Within HSE06, the Ga 2p3/2 core level of rhombohedral LaGaO3 is found to have a binding energy relative to the valence band maximum of 1111.59 eV.
Within HSE06, BeZnGe2As4 (#82) ([100]–[001] shear strain: +4.5%) is found to have a calculated smallest direct gap of 1.349 eV, a strain-induced change in total energy of 8.461 meV atom⁻¹ and a shear stress τ of 2.842 GPa.
Within rVV10, RbO8 (#123) is found to have an electronic DOS in a window of about ±0.4 eV centered on the Fermi energy of 0.443 states/eV per atom.
Within r2SCAN, Ni5Cu2Zn (#139) is found to have a bulk modulus of 191 GPa.